Computed values

According to r2SCAN with HSE06 band edges, Cu vacancy in Cu2O (space group Pn-3m) has a (−1/0) charge transition level above the VBM of 0.20 eV and a (−1/0) charge transition level below the CBM of 1.83 eV.

According to r2SCAN with HSE06 band edges, C on P's site in ZnSiAsP (space group Cc) has a (−1/0) charge transition level above the VBM of 0.03 eV and a (−1/0) charge transition level below the CBM of 1.78 eV.

At the r2SCAN+rVV10 with HSE06 band edges level, carbon incorporated on the nitrogen sublattice (C_N) in thorium nitride bromide (ThNBr) (space group #129) (remark: further charges may be stable) shows a (−1/+3) charge transition level above the VBM of 1.58 eV and a (−1/+3) charge transition level below the CBM of 2.05 eV.

At the r2SCAN with HSE06 band edges level, S on Al's site in AgAlSeS (space group Cc) shows a (−3/−2) charge transition level above the VBM of 2.33 eV and a (−3/−2) charge transition level below the CBM of 0.35 eV.

At the r2SCAN with HSE06 band edges level, Ru on Si's site in 3C-SiC (space group F-43m) shows a (+1/+2) charge transition level above the VBM of 0.37 eV, a (+1/+2) charge transition level below the CBM of 1.86 eV, a (0/+1) charge transition level above the VBM of 1.04 eV and a (0/+1) charge transition level below the CBM of 1.19 eV.

According to r2SCAN with HSE06 band edges, Pd on Si's site in beta-Si3N4 (space group P63/m) has a (−1/0) charge transition level above the VBM of 1.85 eV, a (−1/0) charge transition level below the CBM of 3.92 eV, a (−2/−1) charge transition level above the VBM of 2.93 eV and a (−2/−1) charge transition level below the CBM of 2.84 eV.

According to hybrid DFT (HSE06), a scandium vacancy (V_Sc) in YScSe3 (space group #12) (2d site at (0, 0.5, 0.5)) (remark: further charges may be stable) has a (−3/+1) charge transition level above the VBM of 0.36 eV and a (−3/+1) charge transition level below the CBM of 1.08 eV.

At the DD-RSH-CAM level, a zirconium interstitial (Zr_i) in Sr6ZrO8 (space group #225) shows a (+3/+4) charge transition level above the VBM of 4.65 eV, a (+3/+4) charge transition level below the CBM of 2.27 eV, a (0/+2) charge transition level above the VBM of 5.77 eV and a (0/+2) charge transition level below the CBM of 1.15 eV.

According to DD-RSH-CAM, an oxygen vacancy (V_O) in alpha-aluminium orthophosphate (Wyckoff site 6c, atomic coordinates 0.12, 0.71, 0.27) (remark: further charges may be stable) has a (0/+2) charge transition level above the VBM of 4.74 eV and a (0/+2) charge transition level below the CBM of 6.19 eV.

At the hybrid DFT (HSE06) level, Zr on La's site in La3MgAlS7 (space group P63) shows a (0/+1) charge transition level above the VBM of 2.21 eV, a (0/+1) charge transition level below the CBM of 1.16 eV, a (−1/0) charge transition level above the VBM of 3.09 eV and a (−1/0) charge transition level below the CBM of 0.28 eV.

According to hybrid DFT (HSE06), chlorine incorporated on the sulfur sublattice (Cl_S) in corundum-type diindium trisulfide (remark: further charges may be stable) has a (0/+1) charge transition level above the VBM of 1.39 eV and a (0/+1) charge transition level below the CBM of 0.00 eV.

At the DD-RSH-CAM level, arsenic incorporated on the aluminum sublattice (As_Al) in Al7BN8 (space group #8) (4b position, fractional coordinates 0.34, 0.24, 0.17) shows a (0/+2) charge transition level above the VBM of 3.87 eV, a (0/+2) charge transition level below the CBM of 2.09 eV, a (−2/0) charge transition level above the VBM of 4.84 eV and a (−2/0) charge transition level below the CBM of 1.12 eV.

At the hybrid DFT (HSE06) level, aluminum incorporated on the magnesium sublattice (Al_Mg) in forsterite (dimagnesium silicate) (Wyckoff site 4c, atomic coordinates 0.22, 0.25, 0.49) shows a (0/+1) charge transition level above the VBM of 6.58 eV and a (0/+1) charge transition level below the CBM of 0.12 eV.

At the r2SCAN with HSE06 band edges level, a silver vacancy (V_Ag) in copper silver sulfide (AgCuS) (space group #63) shows a (−1/0) charge transition level above the VBM of 0.04 eV and a (−1/0) charge transition level below the CBM of 0.98 eV.

At the hybrid DFT (HSE06) level, cadmium incorporated on the silicon site (Cd_Si) in O0.6667Hf0.1667Si0.1667 glass (mean value for the sites sampled) (remark: this method failed its lab check; a learned potential made the glass) shows a (−1/0) charge transition level above the VBM of 2.48 eV, a (−1/0) charge transition level below the CBM of 3.46 eV, a (−2/−1) charge transition level above the VBM of 1.95 eV, a (−2/−1) charge transition level below the CBM of 3.99 eV, a (−2/0) charge transition level above the VBM of 2.21 eV and a (−2/0) charge transition level below the CBM of 3.72 eV.

At the DFT (r2SCAN) level, the germanium-oxygen pair (Ge_Y–O_i) in bixbyite yttrium sesquioxide shows a (+1/+2) charge transition level above the VBM of 0.02 eV.

At the r2SCAN with HSE06 band edges level, germanium incorporated on the antimony sublattice (Ge_Sb) in PtSiSb (space group #61) shows a (−1/0) charge transition level above the VBM of 0.00 eV and a (−1/0) charge transition level below the CBM of 0.38 eV.

At the r2SCAN with HSE06 band edges level, iron incorporated on the beryllium sublattice (Fe_Be) in chalcopyrite-type BeSiP2 shows a (0/+1) charge transition level above the VBM of 0.46 eV, a (0/+1) charge transition level below the CBM of 1.41 eV, a (−1/0) charge transition level above the VBM of 1.47 eV and a (−1/0) charge transition level below the CBM of 0.40 eV.

At the DD-RSH-CAM level, an interstitial hydrogen atom (H_i) in hexagonal zinc metatitanate shows a (0/+1) charge transition level above the VBM of 4.49 eV, a (0/+1) charge transition level below the CBM of 1.57 eV, a (−1/0) charge transition level above the VBM of 5.26 eV and a (−1/0) charge transition level below the CBM of 0.81 eV.

At the hybrid DFT (HSE06) level, a gallium-on-calcium antisite (Ga_Ca) in calcium selenogallate (CaGa2Se4) (space group #97) (remark: further charges may be stable) shows a (−1/+1) charge transition level above the VBM of 0.98 eV and a (−1/+1) charge transition level below the CBM of 1.65 eV.

According to r2SCAN+rVV10 with HSE06 band edges, aluminum incorporated on the zinc sublattice (Al_Zn) in HgZnSe2 (space group #122) (remark: further charges may be stable) has a (0/+1) charge transition level above the VBM of 1.00 eV and a (0/+1) charge transition level below the CBM of 0.00 eV.

According to hybrid DFT (HSE06), an interstitial hydrogen atom (H_i) in CdZnTe2 (space group #156) has a (−1/+1) charge transition level above the VBM of 1.04 eV and a (−1/+1) charge transition level below the CBM of 0.65 eV.

According to r2SCAN with HSE06 band edges, an interstitial hydrogen atom (H_i) in Ti2Pd2AlSb (space group #122) has a (0/+1) charge transition level above the VBM of 0.85 eV, a (0/+1) charge transition level below the CBM of 0.02 eV, a (−1/0) charge transition level above the VBM of 0.86 eV and a (−1/0) charge transition level below the CBM of 0.01 eV.

At the hybrid DFT (HSE06) level, an interstitial hydrogen atom (H_i) in aluminium nitride (AlN) shows a (−1/+1) charge transition level above the VBM of 3.17 eV and a (−1/+1) charge transition level below the CBM of 2.43 eV.